Computed values

When holes in SnGeS3 (space group P21/c) is calculated with HSE06 + SOC, the S at carrier concentration 1e+18 cm⁻³ and T = 600 K is 555 uV/K, the S at carrier concentration 1e+19 cm⁻³ and T = 600 K is 359 uV/K, the S at carrier concentration 1e+20 cm⁻³ and T = 600 K is 176 uV/K and the S at carrier concentration 1e+21 cm⁻³ and T = 600 K is 73 uV/K.

When YPd2Ga (space group Pnma) is calculated with r2SCAN, the real dielectric function ε_1(633 nm) is -3.7 and the imaginary permittivity ε″ at 633 nm is 19.

When tetragonal Fr₂TaSCl₅ (space group I4mm, No. 107) is calculated with r²SCAN+rVV10 shifted to the HSE06 gap, the long-wavelength refractive index is 1.91, the high-frequency relative permittivity is 3.66, the real refractive index (589 nm) is 1.98, the birefringence Δn at long wavelengths is 0.146, the birefringence at 589 nm is 0.190 and the ν_d is 18.

We ran r²SCAN+rVV10 on Cs4Y3ScSe8 (space group R-3m) and found that its NN Sc–Se separation is 2.78 Å, its NN Y–Se separation is 2.87 Å and its NN Cs–Se separation is 3.53 Å.

When γ-brass Pt₂Zn₁₁ is calculated with r2SCAN, the L* (CIELAB colour) is 85, the a* (CIELAB colour) is 1, the CIELAB b* is -1 and the C* value in CIELAB color space is 2.

We ran r2SCAN on the (011̄1) surface plane of trigonal Sr₃Mg₂Cu₂As₄ (space group P3̄m1, No. 164) (Sr (out of SrAs) termination above Cu, As (out of SrAs) and As) and found that its mean in-plane tensile surface stress is 0.0 N/m.

When tetragonal Sc₁₈O₄N₁₃H (space group P4/mmm, No. 123) is calculated with r²SCAN, for the best-conducting or the mean polarisation, the first plasmon energy E_p (best-conducting or mean polarisation) is 2.07 eV.

We ran r²SCAN+rVV10 on P212121 GeF2(100) on Pca21 ZrO2(100) and found that its work of separation is 0.91 J m-2, its d_min (film–substrate) is 1.89 Å and its interfacial dipole shift is 0.13 eV.

When orthorhombic Mg₅Au₆Zn (space group Immm, No. 71) is calculated with r2SCAN, the average Bader charge of Mg is 1.62 e, the average Bader charge of Au is -1.44 e and the average Bader charge of Zn is 0.53 e.

We ran r²SCAN+U on orthorhombic potassium chromate(V) (K₃CrO₄) (space group Fmm2, No. 42) and found that its percent a-axis strain at 1% volumetric strain is 0.35, its percent change in lattice parameter b per 1% change in volume is 0.15 and its Δc/c (%) per 1% ΔV/V is 0.50.

We ran r2SCAN on monoclinic LiBaB₃S₆ (space group Cc, No. 9) and found that its max. polar LO freq. is 957 1/cm.

We ran r2SCAN on the 99Ru Mössbauer spectrum of Y8RuPd2 (space group C2/m) and found that its δ_IS (Ru, rel. to Ru metal) is 0.10 mm/s, its e²qQ for Ru is -0.37 mm/s, its V_zz at the Ru nucleus is -4.78 ×10²¹ V/m² and its asymmetry parameter of the electric field gradient at Ru is 0.28.